DFT results

[r2SCAN] Pb-alloyed Ni3Sn (Pb site fraction 3/6 on the Sn sublattice) (remark: it fails the test of stability): volume change vs. the unreacted elements = -15.1 %, formation enthalpy = 0.00912 eV/atom, E(compound) − E(competing phases) = 0.092 eV/atom
[r2SCAN] NiIn alloyed with Fe at 4 of 12 Ni positions and Bi at 6 of 12 In positions (remark: it fails the test of stability): volume change vs. the unreacted elements = -11.8 %, formation enthalpy = 0.0601 eV/atom, E(compound) − E(competing phases) = 0.19 eV/atom
[r2SCAN] bulk CoZn13: volume change vs. the unreacted elements = -2.44 %, formation enthalpy = -65.9 kJ/mol, E(compound) − E(competing phases) = -22 kJ/mol
[r2SCAN] Ni2In3 with Pd on 2 of 8 Ni sites: volume change vs. the unreacted elements = -10.78 %, formation enthalpy = -0.2994 eV/atom, E(compound) − E(competing phases) = 0.0080 eV/atom
[r2SCAN] Au4Al with Pd on 8 of 16 Au sites and Pb on 1 of 4 Al sites (remark: it fails the test of stability): volume change vs. the unreacted elements = -3.12 %, formation enthalpy = -0.3411 eV/atom, E(compound) − E(competing phases) = 0.0827 eV/atom
[r2SCAN] AuSn2 with Zn on 4 of 16 Sn sites (remark: it fails the test of stability): volume change vs. the unreacted elements = 5.01 %, formation enthalpy = -0.115 eV/atom, E(compound) − E(competing phases) = 0.061 eV/atom
[r2SCAN] Pd2Sn with Cu on 6 of 16 Pd sites (remark: it fails the test of stability): volume change vs. the unreacted elements = -10.99 %, formation enthalpy = -0.3398 eV/atom, E(compound) − E(competing phases) = 0.0921 eV/atom
[r2SCAN] AgZn: volume change vs. the unreacted elements = -2.30 %, formation enthalpy = -5.98 kJ/mol, E(compound) − E(competing phases) = -0.40 kJ/mol
[r2SCAN] Ni3Ga7 alloyed with Ag at 2 of 6 Ni positions and Bi at 7 of 14 Ga positions (remark: it fails the test of stability): volume change vs. the unreacted elements = -5.82 %, formation enthalpy = 0.0180 eV/atom, E(compound) − E(competing phases) = 0.24 eV/atom
[r2SCAN] Pb-alloyed AuAl (Pb site fraction 6/12 on the Al sublattice) (remark: it fails the test of stability): volume change vs. the unreacted elements = 2.72 %, formation enthalpy = -0.225 eV/atom, E(compound) − E(competing phases) = 0.027 eV/atom
[r2SCAN] bulk AuIn2: volume change vs. the unreacted elements = 1.14 %, formation enthalpy = -90.3 kJ/mol, E(compound) − E(competing phases) = -57 kJ/mol, Young's modulus (Y) = 62.7 GPa, inverse volume compressibility = 67 GPa, shear modulus = 23 GPa
[r2SCAN] Zn-alloyed CoSn2 (Zn site fraction 3/8 on the Co sublattice): volume change vs. the unreacted elements = -9.96 %, formation enthalpy = 0.0647 eV/atom, E(compound) − E(competing phases) = 0.080 eV/atom
[r2SCAN] Sn-alloyed AgIn2 (Sn site fraction 4/16 on the In sublattice): volume change vs. the unreacted elements = -3.50 %, formation enthalpy = -0.0234 eV/atom, E(compound) − E(competing phases) = 0.015 eV/atom
[r2SCAN] Zn-alloyed Pd3In7 (Zn site fraction 6/14 on the In sublattice) (remark: it fails the test of stability): volume change vs. the unreacted elements = -0.35 %, formation enthalpy = -0.3218 eV/atom, E(compound) − E(competing phases) = 0.0984 eV/atom
[r2SCAN] Cu2Sb alloyed with Ag at 8 of 16 Cu positions and Al at 3 of 8 Sb positions (remark: it fails the test of stability): volume change vs. the unreacted elements = -4.22 %, formation enthalpy = 0.0518 eV/atom, E(compound) − E(competing phases) = 0.1493 eV/atom
[r2SCAN] Sb-alloyed Au3In2 (Sb site fraction 2/8 on the In sublattice): volume change vs. the unreacted elements = 1.10 %, formation enthalpy = -0.139 eV/atom, E(compound) − E(competing phases) = 0.035 eV/atom